Simulation summary

r2SCAN+rVV10 with HSE06 band edges gives Mo0.25W0.75S2 on PtTeS (remark: this method failed a lab check: barrier for holes) a hole barrier from PtTeS into Mo₀.₂₅W₀.₇₅S₂ of -0.466 eV.
r2SCAN+rVV10 with HSE06 band edges predicts that SnSe2 on GaS (remark: this method failed a lab check: barrier for holes) has a hole barrier from GaS into SnSe₂ of -0.313 eV.
r2SCAN+rVV10 with HSE06 band edges predicts that Mo0.5W0.5Se2 on MoTe2 (remark: this method failed a lab check: barrier for holes) has a hole barrier from MoTe₂ into Mo₀.₅W₀.₅Se₂ of 0.331 eV.
r2SCAN+rVV10 with HSE06 band edges gives 1L-PtSeS/1L-In2Se3-tet (remark: this method failed a lab check: barrier for holes) a hole barrier from In₂Se₃-tet into PtSeS of 1.165 eV.
r2SCAN+rVV10 with HSE06 band edges gives 1L-Bi₂Se₃/1L-GaS (remark: this method failed a lab check: barrier for holes) a hole barrier from GaS into Bi₂Se₃ of -0.513 eV.
r2SCAN+rVV10 with HSE06 band edges predicts that GeI2 on PdS2 (remark: this method failed a lab check: barrier for holes) has a hole barrier from PdS₂ into GeI₂ of 0.0795 eV.
r2SCAN+rVV10 with HSE06 band edges gives 1L-MoTeSe/1L-WS₂ (remark: this method failed a lab check: barrier for holes) a hole barrier from WS₂ into MoTeSe of -0.0852 eV.
r2SCAN+rVV10 with HSE06 band edges predicts that 1L-In2Se3-oct/1L-InSe (remark: this method failed a lab check: barrier for holes) has a hole barrier from InSe into In₂Se₃-oct of 0.330 eV.
r2SCAN+rVV10 with HSE06 band edges predicts that 1L-MoTeS/1L-W₀.₂₅Mo₀.₇₅S₂ (remark: this method failed a lab check: barrier for holes) has a hole barrier from W0.25Mo0.75S2 into MoTeS of 0.048 eV.
r2SCAN+rVV10 with HSE06 band edges predicts that 1L-MoTe₂/1L-ZrNCl (remark: this method failed a lab check: barrier for holes) has a hole barrier from ZrNCl into MoTe₂ of -2.375 eV.
r2SCAN+rVV10 with HSE06 band edges gives WSSe on PtSeS (remark: this method failed a lab check: barrier for holes) a hole barrier from PtSeS into WSSe of -1.40 eV.
r2SCAN+rVV10 with HSE06 band edges gives 1L-MgI₂/1L-GeSe (remark: this method failed a lab check: barrier for holes) a hole barrier from GeSe into MgI₂ of 1.81 eV.
r2SCAN+rVV10 with HSE06 band edges gives 1L-ZrNI/1L-In2Se3-tet (remark: this method failed a lab check: barrier for holes) a hole barrier from In₂Se₃-tet into ZrNI of -0.0932 eV.
r2SCAN+rVV10 with HSE06 band edges gives PtSSe on ZrSeS (remark: this method failed a lab check: barrier for holes) a hole barrier from ZrSeS into PtSSe of -0.193 eV.